DFT results

compound & space group & theory & unit cell volume (hexagonal axes, 18 atoms) [Å³] \\
\hline
Sr2Pd3Pt & R-3m & r2SCAN meta-GGA & 363.5 \\